First-principles data

UO2(H2PO2)2·H2O (P2_1/c)
functional: r2SCAN+rVV10
number of 3p electrons per phosphorus atom in filled states: 1.9
DOS-weighted average of E − E_VBM over occupied P 3p states: -4.79 eV
number of 2p electrons per oxygen atom in filled states: 4.8
DOS-weighted average of E − E_VBM over occupied O 2p states: -2.36 eV

MgRh5 (Cm)
functional: DFT-r2SCAN
number of 4d electrons per rhodium atom in filled states: 8.3
mean energy of the filled rhodium 4d states measured from the Fermi level: -2.90 eV

C10H20Cl2N2O2Si2 (P2_1/c)
functional: r2SCAN+rVV10
number of 2p electrons per carbon atom in filled states: 3.0
DOS-weighted average of E − E_VBM over occupied C 2p states: -3.94 eV
number of 2p electrons per oxygen atom in filled states: 4.6
DOS-weighted average of E − E_VBM over occupied O 2p states: -3.62 eV
number of 3p electrons per chlorine atom in filled states: 5.6
DOS-weighted average of E − E_VBM over occupied Cl 3p states: -0.75 eV

YScRuPt (P4mm)
functional: DFT-r2SCAN
number of 4d electrons per yttrium atom in filled states: 2.1
mean energy of the filled yttrium 4d states measured from the Fermi level: -2.53 eV
number of 3d electrons per scandium atom in filled states: 1.7
mean energy of the filled scandium 3d states measured from the Fermi level: -2.46 eV
number of 4d electrons per ruthenium atom in filled states: 7.5
mean energy of the filled ruthenium 4d states measured from the Fermi level: -1.93 eV

YScCu3 (Cmcm)
functional: DFT-r2SCAN
number of 4d electrons per yttrium atom in filled states: 2.2
mean energy of the filled yttrium 4d states measured from the Fermi level: -2.41 eV
number of 3d electrons per scandium atom in filled states: 1.8
mean energy of the filled scandium 3d states measured from the Fermi level: -1.69 eV
number of 3d electrons per copper atom in filled states: 9.7
mean energy of the filled copper 3d states measured from the Fermi level: -3.35 eV

Ce3NbO7 (Cmcm)
functional: r2SCAN+U
number of 5d electrons per cerium atom in filled states: 1.1
DOS-weighted average of E − E_VBM over occupied Ce 5d states: -5.09 eV
number of 4f electrons per cerium atom in filled states: 1.2
DOS-weighted average of E − E_VBM over occupied Ce 4f states: -0.57 eV
number of 4d electrons per niobium atom in filled states: 2.5
DOS-weighted average of E − E_VBM over occupied Nb 4d states: -6.33 eV

C12H24MnN6O8 (P-1)
functional: r2SCAN+rVV10
number of 2p electrons per nitrogen atom in filled states: 3.5
DOS-weighted average of E − E_VBM over occupied N 2p states: -5.88 eV
number of 1s electrons per hydrogen atom in filled states: 0.5
DOS-weighted average of E − E_VBM over occupied H 1s states: -7.70 eV
number of 3d electrons per manganese atom in filled states: 5.2
DOS-weighted average of E − E_VBM over occupied Mn 3d states: -1.97 eV

NaTlCeS3 (P2_1/m)
functional: r2SCAN+rVV10
number of 6s electrons per thallium atom in filled states: 1.8
DOS-weighted average of E − E_VBM over occupied Tl 6s states: -3.77 eV
number of 6p electrons per thallium atom in filled states: 1.0
number of 5d electrons per cerium atom in filled states: 2.1
number of 4f electrons per cerium atom in filled states: 1.0
DOS-weighted average of E − E_VBM over occupied Ce 4f states: -1.14 eV

Ba2CaIn3Sn4 (P-4m2)
functional: DFT-r2SCAN
number of 5p electrons per barium atom in filled states: 6.0
mean energy of the filled barium 5p states measured from the Fermi level: -14.47 eV
number of 5s electrons per indium atom in filled states: 1.3
mean energy of the filled indium 5s states measured from the Fermi level: -5.69 eV
number of 5p electrons per indium atom in filled states: 2.2
mean energy of the filled indium 5p states measured from the Fermi level: -3.31 eV

C15H10Br2ClHgN3O (P-1)
functional: r2SCAN+rVV10
number of 5d electrons per mercury atom in filled states: 9.9
DOS-weighted average of E − E_VBM over occupied Hg 5d states: -6.33 eV
number of 2p electrons per carbon atom in filled states: 2.6
DOS-weighted average of E − E_VBM over occupied C 2p states: -5.32 eV
number of 2p electrons per oxygen atom in filled states: 4.6
DOS-weighted average of E − E_VBM over occupied O 2p states: -3.74 eV

C17H13NO2 (P2_1)
functional: r2SCAN+rVV10
number of 2p electrons per carbon atom in filled states: 2.8
DOS-weighted average of E − E_VBM over occupied C 2p states: -4.94 eV
number of 1s electrons per hydrogen atom in filled states: 0.7
DOS-weighted average of E − E_VBM over occupied H 1s states: -5.44 eV
number of 2p electrons per oxygen atom in filled states: 4.4
DOS-weighted average of E − E_VBM over occupied O 2p states: -3.83 eV

ThRh2Ge2 (I4/mmm)
functional: DFT-r2SCAN
number of 6d electrons per thorium atom in filled states: 2.7
mean energy of the filled thorium 6d states measured from the Fermi level: -2.95 eV
number of 5f electrons per thorium atom in filled states: 0.5
mean energy of the filled thorium 5f states measured from the Fermi level: -2.13 eV
number of 4d electrons per rhodium atom in filled states: 8.3
mean energy of the filled rhodium 4d states measured from the Fermi level: -3.13 eV

Y12Fe6In (Im-3)
functional: DFT-r2SCAN
number of 5p electrons per indium atom in filled states: 2.7
mean energy of the filled indium 5p states measured from the Fermi level: -1.50 eV

GaAl2Sb3 (Cc)
functional: r2SCAN+rVV10
number of 4s electrons per gallium atom in filled states: 1.1
DOS-weighted average of E − E_VBM over occupied Ga 4s states: -6.83 eV
number of 4p electrons per gallium atom in filled states: 2.0
number of 3p electrons per aluminum atom in filled states: 1.9
number of 5s electrons per antimony atom in filled states: 1.4
DOS-weighted average of E − E_VBM over occupied Sb 5s states: -9.53 eV

Sm3Co4Ge13 (Pm-3n)
functional: DFT-r2SCAN
number of 5d electrons per samarium atom in filled states: 2.4
mean energy of the filled samarium 5d states measured from the Fermi level: -3.60 eV
number of 3d electrons per cobalt atom in filled states: 8.0
mean energy of the filled cobalt 3d states measured from the Fermi level: -2.06 eV
number of 4s electrons per germanium atom in filled states: 1.5
mean energy of the filled germanium 4s states measured from the Fermi level: -8.44 eV

CsKTcO4 (P2_1/m)
functional: DFT-r2SCAN
number of 5p electrons per cesium atom in filled states: 5.9
DOS-weighted average of E − E_VBM over occupied Cs 5p states: -9.29 eV
number of 3p electrons per potassium atom in filled states: 6.0
DOS-weighted average of E − E_VBM over occupied K 3p states: -14.37 eV
number of 4d electrons per technetium atom in filled states: 4.5
DOS-weighted average of E − E_VBM over occupied Tc 4d states: -6.60 eV

SbO(PO4) (P2_12_12_1)
functional: DFT-r2SCAN
number of 2p electrons per oxygen atom in filled states: 5.0
DOS-weighted average of E − E_VBM over occupied O 2p states: -2.83 eV

CuS2O6F2 (P-1)
functional: r2SCAN+U+rVV10
number of 3d electrons per copper atom in filled states: 9.1
DOS-weighted average of E − E_VBM over occupied Cu 3d states: -3.24 eV
number of 3p electrons per sulfur atom in filled states: 1.3
DOS-weighted average of E − E_VBM over occupied S 3p states: -6.59 eV
number of 2p electrons per oxygen atom in filled states: 4.9
DOS-weighted average of E − E_VBM over occupied O 2p states: -3.24 eV

Hf2PdZn3 (Fmmm)
functional: DFT-r2SCAN
number of 5d electrons per hafnium atom in filled states: 3.4
mean energy of the filled hafnium 5d states measured from the Fermi level: -2.29 eV
number of 4d electrons per palladium atom in filled states: 9.3
mean energy of the filled palladium 4d states measured from the Fermi level: -3.67 eV
number of 3d electrons per zinc atom in filled states: 9.9
mean energy of the filled zinc 3d states measured from the Fermi level: -7.45 eV

BaCeO3 (Pm-3m)
functional: DFT-r2SCAN
number of 5p electrons per barium atom in filled states: 5.9
DOS-weighted average of E − E_VBM over occupied Ba 5p states: -11.74 eV
number of 5d electrons per cerium atom in filled states: 1.6
DOS-weighted average of E − E_VBM over occupied Ce 5d states: -2.49 eV
number of 4f electrons per cerium atom in filled states: 0.9
DOS-weighted average of E − E_VBM over occupied Ce 4f states: -1.06 eV

Pd2Pt3Ga8 (Cmmm)
functional: DFT-r2SCAN
number of 4d electrons per palladium atom in filled states: 9.2
mean energy of the filled palladium 4d states measured from the Fermi level: -4.14 eV
number of 5d electrons per platinum atom in filled states: 9.0
mean energy of the filled platinum 5d states measured from the Fermi level: -4.13 eV
number of 4s electrons per gallium atom in filled states: 1.1
mean energy of the filled gallium 4s states measured from the Fermi level: -7.04 eV

Ba4AsI5 (C2/m)
functional: r2SCAN+rVV10
number of 5p electrons per barium atom in filled states: 6.0
DOS-weighted average of E − E_VBM over occupied Ba 5p states: -13.15 eV
number of 4s electrons per arsenic atom in filled states: 1.8
DOS-weighted average of E − E_VBM over occupied As 4s states: -8.25 eV
number of 4p electrons per arsenic atom in filled states: 5.0
DOS-weighted average of E − E_VBM over occupied As 4p states: -0.27 eV

Pd4Pt2Ag (R-3m)
functional: DFT-r2SCAN
number of 4d electrons per palladium atom in filled states: 9.3
mean energy of the filled palladium 4d states measured from the Fermi level: -2.51 eV
number of 5d electrons per platinum atom in filled states: 8.9
mean energy of the filled platinum 5d states measured from the Fermi level: -3.16 eV
number of 4d electrons per silver atom in filled states: 9.8
mean energy of the filled silver 4d states measured from the Fermi level: -4.45 eV

BaLa3Mn4O12 (Im-3m)
functional: r2SCAN+U
number of 5p electrons per barium atom in filled states: 5.9
mean energy of the filled barium 5p states measured from the Fermi level: -12.05 eV
number of 5d electrons per lanthanum atom in filled states: 1.1
mean energy of the filled lanthanum 5d states measured from the Fermi level: -4.28 eV
number of 4f electrons per lanthanum atom in filled states: 0.2
mean energy of the filled lanthanum 4f states measured from the Fermi level: -3.31 eV